Crystal	Space group	System	Theory	Remark	Result	lab value
η-TiNi₃	-	-	r²SCAN	metallic, and in good metals electrons carry most of the heat	electron thermal conductivity k_e at 300 K (WF law) 31 W/(m K); bulk-to-shear modulus ratio 1.99; longitudinal wave speed c_L 6.62 km/s; shear-wave speed c_s 3.63 km/s; average elastic wave velocity v_m 4.05 km/s; T_Debye 536 K; minimum lattice thermal conductivity κ_min 1.5 W/(m K)	-
Zr₃AlC₂ MAX phase	-	at T = 300 K	r²SCAN	metallic, and in good metals electrons carry most of the heat; the lattice part leaves out scattering by electrons, so may be too high	electron thermal conductivity k_e at 300 K (WF law) 23 W/(m K); lattice thermal conductivity κ_L 8.8 W/(m K); lattice thermal conductivity κ_pure of isotopically pure material 9.3 W/(m K); κ_L at 100 nm grain size 5.2 W/(m K); lattice thermal diffusivity 4.2 mm²/s; constant-volume heat capacity 2.09 MJ/(m³ K); anharmonic phonon line width in % of frequency (heat-capacity-weighted average) 3.7	-
YRhZn	Cmcm	-	r²SCAN	metallic, and in good metals electrons carry most of the heat	electron thermal conductivity k_e at 300 K (WF law) 29 W/(m K); bulk-to-shear modulus ratio 2.72; longitudinal wave speed c_L 4.66 km/s; shear-wave speed c_s 2.31 km/s; average elastic wave velocity v_m 2.60 km/s; T_Debye 291 K; minimum lattice thermal conductivity κ_min 0.73 W/(m K)	-
hexagonal BaGaSi	P6̄m2, hexagonal	-	r²SCAN	metallic, and in good metals electrons carry most of the heat	carrier thermal conductivity LσT at 300 K calculated with PBEsol 5.8 W/(m K); bulk-to-shear modulus ratio 1.24; longitudinal wave speed c_L 4.80 km/s; shear-wave speed c_s 2.99 km/s; average elastic wave velocity v_m 3.30 km/s; T_Debye 328 K; minimum lattice thermal conductivity κ_min 0.67 W/(m K)	-
cubic HoRuGa₃	Pm3̄m, cubic	-	r²SCAN	metallic, and in good metals electrons carry most of the heat	electron thermal conductivity k_e at 300 K (WF law) 21 W/(m K); bulk-to-shear modulus ratio 1.87; longitudinal wave speed c_L 4.81 km/s; shear-wave speed c_s 2.69 km/s; average elastic wave velocity v_m 2.99 km/s; T_Debye 345 K; minimum lattice thermal conductivity κ_min 0.85 W/(m K)	-
tetragonal LaMgIrGe₂	I4̄m2, tetragonal	-	r²SCAN	metallic, and in good metals electrons carry most of the heat	electron thermal conductivity k_e at 300 K (WF law) 22 W/(m K); bulk-to-shear modulus ratio 1.79; longitudinal wave speed c_L 4.71 km/s; shear-wave speed c_s 2.66 km/s; average elastic wave velocity v_m 2.96 km/s; T_Debye 327 K; minimum lattice thermal conductivity κ_min 0.77 W/(m K)	-
orthorhombic CaLa₂Ni₂	Cmmm, orthorhombic	-	r²SCAN	metallic, and in good metals electrons carry most of the heat	electron thermal conductivity k_e at 300 K (WF law) 12 W/(m K); bulk-to-shear modulus ratio 3.02; longitudinal wave speed c_L 3.16 km/s; shear-wave speed c_s 1.51 km/s; average elastic wave velocity v_m 1.70 km/s; T_Debye 169 K; minimum lattice thermal conductivity κ_min 0.38 W/(m K)	-
tetragonal CaGeN	P4/nmm, tetragonal	-	Boltzmann equation in r2SCAN	without scattering by electrons; metallic, and in good metals electrons carry most of the heat; the lattice part leaves out scattering by electrons, so may be too high	electronic thermal conductivity at 300 K from the Wiedemann–Franz law (r2SCAN) 34.00 W/(m K); κ_L,max/κ_L,min (r2SCAN, 300 K) 1.15; lattice thermal conductivity along the least conductive direction at 300 K (r2SCAN) 5.96 W/(m K); average lattice thermal conductivity at 300 K from the Boltzmann transport equation with r2SCAN 6.26 W/(m K)	-
orthorhombic La₂InGe	Amm2, orthorhombic	-	r²SCAN	metallic, and in good metals electrons carry most of the heat	electron thermal conductivity k_e at 300 K (WF law) 6.3 W/(m K); bulk-to-shear modulus ratio 1.67; longitudinal wave speed c_L 4.03 km/s; shear-wave speed c_s 2.33 km/s; average elastic wave velocity v_m 2.58 km/s; T_Debye 248 K; minimum lattice thermal conductivity κ_min 0.50 W/(m K)	-
orthorhombic V₂B₃	Cmcm, orthorhombic	-	r²SCAN	metallic, and in good metals electrons carry most of the heat	electron thermal conductivity k_e at 300 K (WF law) 56 W/(m K); bulk-to-shear modulus ratio 1.16; longitudinal wave speed c_L 10.8 km/s; shear-wave speed c_s 6.83 km/s; average elastic wave velocity v_m 7.51 km/s; T_Debye 1108 K; minimum lattice thermal conductivity κ_min 3.3 W/(m K)	-
orthorhombic YAu	Cmcm, orthorhombic	-	r²SCAN	metallic, and in good metals electrons carry most of the heat	PBEsol+SOC carrier thermal conductivity LσT at 300 K 23 W/(m K); bulk-to-shear modulus ratio 5.05; longitudinal wave speed c_L 3.37 km/s; shear-wave speed c_s 1.33 km/s; average elastic wave velocity v_m 1.51 km/s; T_Debye 156 K; minimum lattice thermal conductivity κ_min 0.41 W/(m K)	-
B33 HfPt	Cmcm	-	r²SCAN	metallic, and in good metals electrons carry most of the heat	electron thermal conductivity k_e at 300 K (WF law) 38 W/(m K); bulk-to-shear modulus ratio 3.04; longitudinal wave speed c_L 4.06 km/s; shear-wave speed c_s 1.94 km/s; average elastic wave velocity v_m 2.18 km/s; T_Debye 245 K; minimum lattice thermal conductivity κ_min 0.63 W/(m K)	-
γ-MoC	-	-	r²SCAN	metallic, and in good metals electrons carry most of the heat	electron thermal conductivity k_e at 300 K (WF law) 87 W/(m K); bulk-to-shear modulus ratio 1.43; longitudinal wave speed c_L 9.01 km/s; shear-wave speed c_s 5.41 km/s; average elastic wave velocity v_m 5.99 km/s; T_Debye 818 K; minimum lattice thermal conductivity κ_min 2.3 W/(m K)	MoC (phase not stated): Debye temperature = 620 K
tetragonal Nb₃Si	-	at T = 300 K	r²SCAN	metallic, and in good metals electrons carry most of the heat; the lattice part leaves out scattering by electrons, so may be too high	carrier thermal conductivity LσT at 300 K calculated with PBEsol 6.6 W/(m K); lattice thermal conductivity κ_L 10 W/(m K); lattice thermal conductivity κ_pure of isotopically pure material 10 W/(m K); κ_L at 100 nm grain size 5.8 W/(m K); lattice thermal diffusivity 4.8 mm²/s; constant-volume heat capacity 2.19 MJ/(m³ K); anharmonic phonon line width in % of frequency (heat-capacity-weighted average) 0.48	-
tetragonal Ni₄CuZn₅	P4/mmm, tetragonal	-	r²SCAN	metallic, and in good metals electrons carry most of the heat	electron thermal conductivity k_e at 300 K (WF law) 150 W/(m K); bulk-to-shear modulus ratio 2.76; longitudinal wave speed c_L 5.20 km/s; shear-wave speed c_s 2.57 km/s; average elastic wave velocity v_m 2.88 km/s; T_Debye 378 K; minimum lattice thermal conductivity κ_min 1.1 W/(m K)	-
Sc3Ir2Cu	P4/mmm	-	r²SCAN	metallic, and in good metals electrons carry most of the heat	electron thermal conductivity k_e at 300 K (WF law) 58 W/(m K); bulk-to-shear modulus ratio 2.08; longitudinal wave speed c_L 4.90 km/s; shear-wave speed c_s 2.65 km/s; average elastic wave velocity v_m 2.96 km/s; T_Debye 344 K; minimum lattice thermal conductivity κ_min 0.87 W/(m K)	-
tetragonal Mg₃Pt₂Ag	P4/mmm, tetragonal	-	r²SCAN	metallic, and in good metals electrons carry most of the heat	electron thermal conductivity k_e at 300 K (WF law) 160 W/(m K); bulk-to-shear modulus ratio 2.30; longitudinal wave speed c_L 4.08 km/s; shear-wave speed c_s 2.14 km/s; average elastic wave velocity v_m 2.39 km/s; T_Debye 281 K; minimum lattice thermal conductivity κ_min 0.72 W/(m K)	-
orthorhombic TiNbMo₆	Amm2, orthorhombic	-	r²SCAN	metallic, and in good metals electrons carry most of the heat	electron thermal conductivity k_e at 300 K (WF law) 110 W/(m K); bulk-to-shear modulus ratio 2.54; longitudinal wave speed c_L 6.24 km/s; shear-wave speed c_s 3.17 km/s; average elastic wave velocity v_m 3.55 km/s; T_Debye 421 K; minimum lattice thermal conductivity κ_min 1.1 W/(m K)	-